DFT results

elpasolite cesium silver bismuth bromide, biaxial ε_∥ = +1.2%, (001) plane by SCAN => average volume per atom 36.5 Å³/atom
ZnNiF6 (space group R-3, #148) by r²SCAN+U => average volume per atom 11.1 Å³/atom
CaGaAl (space group P6_3/mmc, #194) by GGA-PBEsol => average volume per atom 21.6 Å³/atom
LaGaTeSe (space group Pm, #6) by GGA-PBEsol => average volume per atom 26.2 Å³/atom